Simulation summary

BiY5Te4 (space group Immm, orthorhombic)
functional: r²SCAN+rVV10
energy above hull: 23 meV/atom
cohesive energy: 4.90 eV/atom
states at Fermi level: 0.52 per eV per atom
unenhanced Sommerfeld coefficient: 12.2 mJ/(mol K²)
density: 6.58 g/cm³
formation energy with spin-orbit coupling: -1.460 eV/atom

Al2Zn2AgCu2 (space group C2/m, monoclinic)
functional: r2SCAN
energy above hull: 112 meV/atom
cohesive energy: 3.02 eV/atom
states at Fermi level: 0.28 per eV per atom
unenhanced Sommerfeld coefficient: 4.62 mJ/(mol K²)
density: 7.13 g/cm³

Fe17Pr2C3 (space group R-3m, rhombohedral)
functional: r2SCAN
energy above hull: 70 meV/atom
states at Fermi level: 0.46 per eV per atom
unenhanced Sommerfeld coefficient: 23.8 mJ/(mol K²)
density: 7.41 g/cm³
net moment without 4f moments: 42.17 μB per formula unit

Sr3Rh4Ga2 (space group C2/m)
functional: r2SCAN
energy above hull: 32 meV/atom
cohesive energy: 4.18 eV/atom
states at Fermi level: 0.50 per eV per atom
unenhanced Sommerfeld coefficient: 10.62 mJ/(mol K²)
density: 6.77 g/cm³

BaMg2Ge (space group P4/nmm)
functional: r2SCAN
energy above hull: 91 meV/atom
cohesive energy: 2.73 eV/atom
states at Fermi level: 0.21 per eV per atom
unenhanced Sommerfeld coefficient: 2.00 mJ/(mol K²)
density: 3.75 g/cm³

MnAgTlBr6 (space group P312, trigonal)
functional: r²SCAN+U+rVV10
energy above hull: 48 meV/atom
states at Fermi level: 0.10 per eV per atom
unenhanced Sommerfeld coefficient: 1.98 mJ/(mol K²)
density: 5.57 g/cm³
formation energy with spin-orbit coupling: -0.715 eV/atom

AlPdBa (space group P4/nmm, tetragonal)
functional: r²SCAN+rVV10
energy above hull: 34 meV/atom
cohesive energy: 4.06 eV/atom
states at Fermi level: 0.62 per eV per atom
unenhanced Sommerfeld coefficient: 4.38 mJ/(mol K²)
density: 5.49 g/cm³

Pt4ScSr2Ge3 (space group P-4m2, tetragonal)
functional: r2SCAN
energy above hull: 74 meV/atom
cohesive energy: 5.14 eV/atom
states at Fermi level: 0.43 per eV per atom
unenhanced Sommerfeld coefficient: 10.0 mJ/(mol K²)
density: 10.01 g/cm³
formation energy with spin-orbit coupling: -0.925 eV/atom

In2ZnMg6 (space group P-62m, hexagonal)
functional: r2SCAN
energy above hull: 7 meV/atom
cohesive energy: 1.95 eV/atom
states at Fermi level: 0.40 per eV per atom
unenhanced Sommerfeld coefficient: 8.46 mJ/(mol K²)
density: 3.80 g/cm³

FeHg3O2F6 (space group R-3m, rhombohedral)
functional: r²SCAN+U+rVV10
energy above hull: 65 meV/atom
states at Fermi level: 0.38 per eV per atom
unenhanced Sommerfeld coefficient: 10.9 mJ/(mol K²)
density: 8.17 g/cm³
formation energy with spin-orbit coupling: -1.562 eV/atom

Ru5Ta4Hf (space group P4/mmm, tetragonal)
functional: r2SCAN
energy above hull: 75 meV/atom
cohesive energy: 7.41 eV/atom
states at Fermi level: 0.68 per eV per atom
unenhanced Sommerfeld coefficient: 16.0 mJ/(mol K²)
density: 14.65 g/cm³
formation energy with spin-orbit coupling: -0.451 eV/atom

cobalt distannide (CoSn2) (space group I4/mcm, tetragonal)
functional: r2SCAN
energy above hull: 112 meV/atom
cohesive energy: 3.64 eV/atom
states at Fermi level: 0.29 per eV per atom
unenhanced Sommerfeld coefficient: 2.07 mJ/(mol K²)
density: 9.04 g/cm³
formation energy with spin-orbit coupling: 0.116 eV/atom

GaAu3Ag12 (space group P4/mmm, tetragonal)
functional: r2SCAN
energy above hull: 21 meV/atom
cohesive energy: 3.01 eV/atom
states at Fermi level: 0.27 per eV per atom
unenhanced Sommerfeld coefficient: 10.2 mJ/(mol K²)
density: 11.78 g/cm³
formation energy with spin-orbit coupling: -0.038 eV/atom

BiInAu2Ba (space group I-4m2, tetragonal)
functional: r²SCAN+rVV10
energy above hull: 84 meV/atom
cohesive energy: 3.58 eV/atom
states at Fermi level: 0.48 per eV per atom
unenhanced Sommerfeld coefficient: 5.60 mJ/(mol K²)
density: 10.44 g/cm³
formation energy with spin-orbit coupling: -0.566 eV/atom

Ca2MgPt4Sb3 (space group P-4m2)
functional: r2SCAN
energy above hull: 76 meV/atom
cohesive energy: 4.48 eV/atom
states at Fermi level: 0.41 per eV per atom
unenhanced Sommerfeld coefficient: 9.7 mJ/(mol K²)
density: 9.50 g/cm³
formation energy with spin-orbit coupling: -0.826 eV/atom

Ga4AgCu3La2 (space group P-4m2, tetragonal)
functional: r2SCAN
energy above hull: 32 meV/atom
cohesive energy: 3.84 eV/atom
states at Fermi level: 0.60 per eV per atom
unenhanced Sommerfeld coefficient: 14.2 mJ/(mol K²)
density: 7.48 g/cm³

Hf5Mg (space group P-62m, hexagonal)
functional: r2SCAN
energy above hull: 71 meV/atom
cohesive energy: 5.52 eV/atom
states at Fermi level: 0.66 per eV per atom
unenhanced Sommerfeld coefficient: 9.36 mJ/(mol K²)
density: 11.49 g/cm³
formation energy with spin-orbit coupling: 0.069 eV/atom

ScRhPt6 (space group P4/mmm)
functional: r2SCAN
energy above hull: 47 meV/atom
cohesive energy: 5.97 eV/atom
states at Fermi level: 0.97 per eV per atom
unenhanced Sommerfeld coefficient: 18.32 mJ/(mol K²)
density: 17.73 g/cm³
formation energy with spin-orbit coupling: -0.511 eV/atom

Sc2CrAgC (space group P4/mmm)
functional: r2SCAN
energy above hull: 58 meV/atom
cohesive energy: 4.75 eV/atom
states at Fermi level: 0.38 per eV per atom
unenhanced Sommerfeld coefficient: 4.45 mJ/(mol K²)
density: 5.30 g/cm³

Sr2YZn6 (space group P6/mmm)
functional: r2SCAN
energy above hull: 65 meV/atom
cohesive energy: 2.11 eV/atom
states at Fermi level: 0.75 per eV per atom
unenhanced Sommerfeld coefficient: 15.84 mJ/(mol K²)
density: 5.27 g/cm³

BiAu8Sr3 (space group R3m, rhombohedral)
functional: r2SCAN
energy above hull: 101 meV/atom
cohesive energy: 3.47 eV/atom
states at Fermi level: 0.33 per eV per atom
unenhanced Sommerfeld coefficient: 9.4 mJ/(mol K²)
density: 12.54 g/cm³
formation energy with spin-orbit coupling: -0.557 eV/atom

Al8IrZr2 (space group P4/mmm, tetragonal)
functional: r2SCAN
energy above hull: 19 meV/atom
cohesive energy: 4.92 eV/atom
states at Fermi level: 0.33 per eV per atom
unenhanced Sommerfeld coefficient: 8.6 mJ/(mol K²)
density: 5.23 g/cm³
formation energy with spin-orbit coupling: -0.620 eV/atom

Sr6Ca2Mn3Fe5O24 (space group P2)
functional: r²SCAN+U
energy above hull: 30 meV/atom
states at Fermi level: 0.11 per eV per atom
unenhanced Sommerfeld coefficient: 10.0 mJ/(mol K²)
density: 5.35 g/cm³

LaZn2Al2 (space group I4/mmm)
functional: r2SCAN
energy above hull: 0.0 meV/atom
cohesive energy: 3.32 eV/atom
states at Fermi level: 0.30 per eV per atom
unenhanced Sommerfeld coefficient: 3.50 mJ/(mol K²)
density: 5.44 g/cm³

Au2V6CN (space group P4/mmm, tetragonal)
functional: r2SCAN
energy above hull: 1 meV/atom
cohesive energy: 5.29 eV/atom
states at Fermi level: 0.42 per eV per atom
unenhanced Sommerfeld coefficient: 10.0 mJ/(mol K²)
density: 9.40 g/cm³
formation energy with spin-orbit coupling: -0.585 eV/atom

Sc4GeAs2P (space group P2/m, monoclinic)
functional: r2SCAN
energy above hull: 79 meV/atom
cohesive energy: 5.00 eV/atom
states at Fermi level: 0.27 per eV per atom
unenhanced Sommerfeld coefficient: 5.04 mJ/(mol K²)
density: 4.45 g/cm³

Ta12Li3O31 (space group Pm, monoclinic)
functional: r2SCAN
energy above hull: 61 meV/atom
cohesive energy: 7.07 eV/atom
states at Fermi level: 0.009 per eV per atom
unenhanced Sommerfeld coefficient: 0.9 mJ/(mol K²)
density: 7.60 g/cm³
formation energy with spin-orbit coupling: -2.974 eV/atom

GaY3C (space group Imma, orthorhombic)
functional: r2SCAN
energy above hull: 0.0 meV/atom
cohesive energy: 5.17 eV/atom
states at Fermi level: 0.07 per eV per atom
unenhanced Sommerfeld coefficient: 0.80 mJ/(mol K²)
density: 5.09 g/cm³

Y6GaAl5 (space group Cmmm)
functional: r2SCAN
energy above hull: 59 meV/atom
cohesive energy: 4.26 eV/atom
states at Fermi level: 0.33 per eV per atom
unenhanced Sommerfeld coefficient: 9.5 mJ/(mol K²)
density: 4.39 g/cm³

Zn2Pd (space group C2/c, monoclinic)
functional: r2SCAN
energy above hull: 6 meV/atom
cohesive energy: 2.79 eV/atom
states at Fermi level: 0.25 per eV per atom
unenhanced Sommerfeld coefficient: 1.77 mJ/(mol K²)
density: 9.38 g/cm³

Ca2Pd5Sn3 (space group Cmc21)
functional: r2SCAN
energy above hull: 50 meV/atom
cohesive energy: 4.12 eV/atom
states at Fermi level: 0.37 per eV per atom
unenhanced Sommerfeld coefficient: 8.7 mJ/(mol K²)
density: 8.03 g/cm³
formation energy with spin-orbit coupling: -0.673 eV/atom

W6TaTi2 (space group C2/m, monoclinic)
functional: r2SCAN
energy above hull: 29 meV/atom
cohesive energy: 7.29 eV/atom
states at Fermi level: 0.85 per eV per atom
unenhanced Sommerfeld coefficient: 18.00 mJ/(mol K²)
density: 15.83 g/cm³
formation energy with spin-orbit coupling: -0.047 eV/atom